First-principles data

Crystal; Space group; Method; Result
C₁₇H₁₄O₂; Cc, monoclinic; r2SCAN+rVV10; "electron DOS mass mde 6.0 m0; CB effective density of states at 300 K 3.7e+20 cm^-3; ΔE to next CB 0.04 eV; mh* 6.3 m0; hole density-of-states effective mass 6.9 m0; effective density of states for holes at T = 300 K 4.6e+20 cm^-3"
Tl₂PrScTe₄; P2/m, monoclinic; r2SCAN+rVV10; "electron DOS mass mde 1.5 m0; CB effective density of states at 300 K 4.6e+19 cm^-3; ΔE to next CB 0.19 eV; mh* 0.20 m0; hole density-of-states effective mass 0.20 m0; effective density of states for holes at T = 300 K 2.3e+18 cm^-3"
In₂Te₂Se; I4₁md, tetragonal; r2SCAN+rVV10; "electron DOS mass mde 0.33 m0; CB effective density of states at 300 K 4.7e+18 cm^-3; ΔE to next CB 0.18 eV; mh* 0.51 m0; hole density-of-states effective mass 1.4 m0; effective density of states for holes at T = 300 K 4.3e+19 cm^-3"
Cu₂ScO₄; C2/c, monoclinic; r2SCAN; "electron DOS mass mde 2.0 m0; CB effective density of states at 300 K 7.2e+19 cm^-3; energy difference from the first conduction band to the next with the same spin 0.19 eV; mh* 15 m0; hole density-of-states effective mass 20 m0; effective density of states for holes at T = 300 K 2.3e+21 cm^-3"
K6SbO5Br; F-43m; r2SCAN+rVV10; "electron DOS mass mde 0.49 m0; CB effective density of states at 300 K 8.6e+18 cm^-3; ΔE to next CB 2.29 eV; energy offset between the first and second valence bands 0.00 eV"
BiGaV₂O₈; P3̄m1, trigonal; r2SCAN; "electron DOS mass mde 6.2 m0; CB effective density of states at 300 K 3.8e+20 cm^-3; ΔE to next CB 0.00 eV; mh* 1.9 m0; hole density-of-states effective mass 4.7 m0; effective density of states for holes at T = 300 K 2.5e+20 cm^-3"
Fr₄K₂BiSb; P6̄m2, hexagonal; r2SCAN+rVV10; "electron DOS mass mde 0.12 m0; CB effective density of states at 300 K 9.9e+17 cm^-3; ΔE to next CB 1.78 eV; mh* 1.9 m0; hole density-of-states effective mass 4.0 m0; effective density of states for holes at T = 300 K 2e+20 cm^-3"
Cs₄ZnO₃; P2₁/c, monoclinic; r2SCAN+rVV10; "electron DOS mass mde 0.40 m0; CB effective density of states at 300 K 6.3e+18 cm^-3; ΔE to next CB 0.34 eV; mh* 17 m0; hole density-of-states effective mass 15 m0; effective density of states for holes at T = 300 K 1.4e+21 cm^-3"
Ho3SbO3; C2/m; r2SCAN; "electron DOS mass mde 8.2 m0; CB effective density of states at 300 K 5.9e+20 cm^-3; ΔE to next CB 0.29 eV; mh* 0.32 m0; hole density-of-states effective mass 1.3 m0; effective density of states for holes at T = 300 K 3.8e+19 cm^-3"
C₁₀H₁₄Cl₄N₄Zn; C2/c, monoclinic; r2SCAN+rVV10; "electron DOS mass mde 4.7 m0; CB effective density of states at 300 K 2.6e+20 cm^-3; ΔE to next CB 0.00 eV; mh* 4.6 m0; hole density-of-states effective mass 3.7 m0; effective density of states for holes at T = 300 K 1.8e+20 cm^-3"
Rb₂AgRhCl₆; Fm3̄m, cubic; r2SCAN+rVV10; "electron DOS mass mde 0.98 m0; CB effective density of states at 300 K 2.4e+19 cm^-3; ΔE to next CB 1.76 eV; mh* 3.2 m0; hole density-of-states effective mass 13 m0; effective density of states for holes at T = 300 K 1.2e+21 cm^-3"
Fr3NbF7; Cm; r2SCAN; "electron DOS mass mde 19 m0; CB effective density of states at 300 K 2.1e+21 cm^-3; energy difference from the first conduction band to the next with the same spin 0.36 eV; energy offset to the CBM of the other spin channel 0.44 eV; hole density-of-states effective mass 14 m0; effective density of states for holes at T = 300 K 1.3e+21 cm^-3"
C₉H₁₁N₃O₃S₂; P1̄, triclinic; r2SCAN+rVV10; "electron DOS mass mde 7.0 m0; CB effective density of states at 300 K 4.6e+20 cm^-3; ΔE to next CB 0.13 eV; mh* 7.9 m0; hole density-of-states effective mass 5.6 m0; effective density of states for holes at T = 300 K 3.3e+20 cm^-3"
Tl₂DyBiSe₄; P2/m, monoclinic; r2SCAN+rVV10; "electron DOS mass mde 0.29 m0; CB effective density of states at 300 K 3.8e+18 cm^-3; ΔE to next CB 0.44 eV; mh* 0.37 m0; hole density-of-states effective mass 0.37 m0; effective density of states for holes at T = 300 K 5.7e+18 cm^-3"
YGaNpO₆; P3̄1c, trigonal; r2SCAN; "electron DOS mass mde 9.0 m0; CB effective density of states at 300 K 6.8e+20 cm^-3; energy difference from the first conduction band to the next with the same spin 0.00 eV; energy offset to the CBM of the other spin channel 0.14 eV; hole density-of-states effective mass 28 m0; effective density of states for holes at T = 300 K 3.8e+21 cm^-3"
TiAtCl2; Amm2; r2SCAN+U+rVV10; "electron DOS mass mde 15 m0; CB effective density of states at 300 K 1.4e+21 cm^-3; energy difference from the first conduction band to the next with the same spin 0.00 eV; mh* 3.0 m0; hole density-of-states effective mass 5.2 m0; effective density of states for holes at T = 300 K 3e+20 cm^-3"